Computed values

Cs2NpI6 [Fm-3m, no. 225] was studied in LDA+U, where its conventional cell volume equals 1520 Å³ and its number of formula units Z equals 4.
CuBe [Pm-3m] was studied in r2SCAN+rVV10, where its conventional cell volume equals 18.96 Å³, its number of formula units Z equals 1 and its volume per atom equals 9.480 Å³.
Within r2SCAN+rVV10, BiSb3O6 [R-3m, no. 166] is found to have a conventional cell volume (hexagonal axes) of 1022 Å³, a number of atoms in the cell of 60 and a volume per atom of 17.04 Å³.
Within r2SCAN, LaRhPdSbAs [P4/nmm, no. 129] is found to have a conventional cell volume of 207.1 Å³ and a number of atoms in the cell of 10.
Cd2HfZrO6 [Fm-3m] was studied in SevenNet-0 (machine-learned potential), where its conventional cell volume equals 561.7 Å³ and its number of atoms in the cell equals 40.
Within r2SCAN+U+rVV10, CuFeBr3Cl [P1, no. 1] is found to have a conventional cell volume (Z = 1) of 160.6 Å³.
Within PBEsol, La3Cr2N6 [I4/mmm] is found to have a conventional cell volume of 286.4 Å³ and a number of atoms in the cell of 22.
Within r2SCAN, V4CNS2 [P-3m1, no. 164] is found to have a conventional cell volume of 92.00 Å³ and a number of formula units Z of 1.
Within HSE06, Sn2Ta2O7 [Fd-3m] is found to have a conventional cell volume of 1197 Å³ and a number of atoms in the cell of 88.
In2GaSb3 [P3m1, no. 156] was studied in r2SCAN, where its conventional cell volume (6 atoms) equals 198.7 Å³.
Within r2SCAN, Zn2Ga6Al3 [R-3m, no. 166] is found to have a conventional cell volume (hexagonal axes) of 550.4 Å³ and a number of atoms in the cell of 33.
Within r2SCAN+rVV10, AmTl9Po6 [I4/m, no. 87] is found to have a conventional cell volume (32 atoms) of 1085 Å³.